{"formula": "BaTiSi3O9", "sg": "P-6c2", "xc": "r²SCAN", "mean on-site interatomic force constant (IFC) for Ba [N/m]": 72, "mean on-site interatomic force constant (IFC) for Ti [N/m]": 376, "mean on-site interatomic force constant (IFC) for Si [N/m]": 739, "mean on-site interatomic force constant (IFC) for O [N/m]": 329}
{"formula": "Ag2ScGaS4", "sg": "I-4", "xc": "r²SCAN", "square root of the c-axis mean-square displacement (MSD) of S at 298 K [Å]": 0.140, "root-mean-square displacement of sulfur perpendicular to the c axis at 298 K [Å]": 0.131}
{"formula": "NdMgSn", "sg": "I4/mmm", "xc": "r²SCAN", "Nd 5d orbital occupancy per atom": 2.4, "neodymium 5d band centre (filled states only, Fermi level at zero) [eV]": -1.56, "Sn 5s orbital occupancy per atom": 1.5, "tin 5s band centre (filled states only, Fermi level at zero) [eV]": -7.27, "Sn 5p orbital occupancy per atom": 3.4, "tin 5p band centre (filled states only, Fermi level at zero) [eV]": -1.88}
{"formula": "Ca2BiSb2", "sg": "Immm", "case": "(100) in-plane biaxial strain of +2.4%, no out-of-plane cell relaxation", "xc": "rev-vdW-DF2", "DOS near EF (about ±0.2 eV) [states/eV per atom]": 0.475, "E_strain [meV/atom]": 9.794, "average in-plane normal stress (+ tensile, − compressive) [GPa]": 1.937}
{"formula": "HfSeS/W0.25Mo0.75S2 van der Waals heterostructure", "xc": "r²SCAN+rVV10", "interfacial binding energy (Eb) [meV/Å^2]": 15.79, "interface spacing [Å]": 3.336, "dipole-induced potential step at the interface [eV]": 0.015}
{"formula": "ordered LiHf0.5Ti0.5PtGa", "sg": "P-4m2", "xc": "r²SCAN", "formation energy relative to the convex hull [meV/atom]": 4, "cohesive energy [eV per atom]": 4.78, "theoretical density [g/cc]": 10.79, "SOC-corrected formation energy [eV per atom]": -0.877}
{"formula": "PdGeAs4", "sg": "P21/c", "xc": "r²SCAN", "arsenic 4s band centre (filled states only, Fermi level at zero) [eV]": -10.99, "As 4p orbital occupancy per atom": 3.3, "arsenic 4p band centre (filled states only, Fermi level at zero) [eV]": -3.50}
{"formula": "Cs2VF4", "sg": "I4/mmm", "case": "(100) surface, t_film = 8.5 Å", "xc": "PBEsol+DMFT", "remark": "not the ground state", "largest persistent d-electron local moment in the paramagnet [μB]": 2.964, "maximum short-time (τ = 0) d-shell moment [μB]": 2.998}
{"formula": "MnS2", "sg": "P63mc", "xc": "rev-vdW-DF2", "net spin moment [μ_B/atom]": 0.9}
{"formula": "SrPdVO5", "sg": "P-1", "case": "absolute temperature 300 K", "xc": "r²SCAN", "cubic anharmonic force as a percentage of the harmonic force at classical thermal displacements": 16, "percentage contribution of four-phonon processes to the scattering of heat-carrying phonons": 7, "coherence contribution to lattice thermal conductivity in percent": 8}
{"formula": "Sr4ZnIn", "sg": "P4/mmm", "xc": "r²SCAN", "intrinsic resistivity at 300 K [μΩ·cm]": 44}
{"formula": "CeB4", "sg": "P4/mbm", "xc": "HSE", "E_form [eV per atom]": -0.6}